First-principles data

Calculations on Ni4In2N [I4/mmm] with r²SCAN yield a plasma frequency of 3.71 eV, an rms band velocity at the Fermi level of 3.06 ×10⁵ m/s, a λ × ρ0 of 12.6 ×10⁻¹⁶ Ω m², an ωp,min of 2.29 eV, an ωp,max of 4.24 eV and a ρλ product along the best axis of 10.0 ×10⁻¹⁶ Ω m².